Computed values

[PBEsol] monoclinic Pd2Ni5IrSi8 (palladium nickel iridium silicide) (Cm, #8): cell volume (32 atoms) = 411.2 Å³
[revPBE] Ta4Co7Cu (C2/m): conventional cell volume (24 atoms) = 312.8 Å³, volume per atom = 13.03 Å³
[PBEsol] rocksalt silver(I) iodide: unit-cell volume (8 atoms) = 214.3 Å³
[r2SCAN] rhombohedral La2AgC (lanthanum silver carbide) (R-3m, #166): cell volume (hexagonal axes) = 298.3 Å³, number of formula units Z = 3, volume per atom = 24.86 Å³
[PBEsol] trigonal Ta-V-Mo compound Ta3V2Mo4 (P-3m1, #164): unit cell volume (Z = 1) = 139.3 Å³
[LDA] SnGe (P63mc): unit cell volume = 108.9 Å³, number of atoms in the cell = 4
[r2SCAN] AuTaWO6 (C2221): conventional cell volume (36 atoms) = 491.0 Å³, volume per atom = 13.64 Å³
[SevenNet-l3i5 (machine-learned potential)] trigonal Ni-Au-In compound NiAuIn (P3m1, #156): unit cell volume = 206.6 Å³, number of atoms in the cell = 12, volume per atom = 17.21 Å³
[PET-OMAD-S (machine-learned potential)] tetragonal Pd8TeS (P-4, #81): cell volume (10 atoms) = 157.0 Å³, volume per atom = 15.70 Å³
[MACE-MPA-0+D3(BJ) (machine-learned potential)] monoclinic Sn2Zn2As3P (C2, #5): unit cell volume (16 atoms) = 392.7 Å³
[HSE06] monoclinic Ac4Se2TeSH4 (C2/m, #12): volume of the conventional unit cell (24 atoms) = 534.2 Å³
[GAM] trigonal TaTiC (tantalum titanium carbide) (P31m, #157): unit-cell volume = 118.9 Å³, number of formula units Z = 3, volume per atom = 13.21 Å³
[r2SCAN+SOC] tetragonal NbTi2InB (niobium titanium indium boride) (P4/mmm, #123): unit-cell volume (5 atoms) = 81.99 Å³
[MACE-MPA-0 (machine-learned potential)] orthorhombic Ag-Au-In-Sn compound Ag10Au2In3Sn (Pmmm, #47): unit cell volume = 305.7 Å³, number of atoms in the cell = 16, volume per atom = 19.11 Å³
[rVV10] monoclinic Hf3PtS8 (hafnium platinum sulfide) (P2/m, #10): volume of the unit cell (12 atoms) = 264.2 Å³
[BLYP] rhombohedral MgSc2HfO6 (magnesium scandium hafnium oxide) (R3, #146): cell volume (hexagonal axes) = 363.5 Å³, number of atoms in the cell = 30
[r2SCAN+rVV10] orthorhombic NaAgCrO4 (sodium silver chromium oxide) (Cmcm, #63): unit cell volume = 372.7 Å³, number of atoms in the cell = 28
[r2SCAN+rVV10] monoclinic PdHf6Mo11O48 (palladium hafnium molybdenum oxide) (Cm, #8): cell volume = 1964 Å³, number of formula units Z = 2
[HISS] tetragonal Sc-Pt-Ga compound Sc2Pt9Ga (P4/mmm, #123): unit cell volume = 182.9 Å³, number of formula units Z = 1
[MACE-MPA-0 (machine-learned potential)] hexagonal Ag-Cu-Sn compound Ag2CuSn3 (P63/mmc, #194): unit cell volume (12 atoms) = 269.9 Å³
[PBE] cubic dimagnesium germanide: unit cell volume (Z = 4) = 276.3 Å³, volume per atom = 23.02 Å³
[r2SCAN] orthorhombic Rh-Ag-Zn compound Rh5AgZn6 (Immm, #71): unit cell volume (Z = 2) = 325.7 Å³
[r2SCAN+D4] rhombohedral CdHgZn5Te7 (cadmium mercury zinc telluride) (R3m, #160): volume of the unit cell (hexagonal axes, 42 atoms) = 1262 Å³, volume per atom = 30.04 Å³
[HSE06] orthorhombic Pb4SnS2Se3 (Imm2, #44): unit cell volume (Z = 2) = 557.6 Å³, volume per atom = 27.88 Å³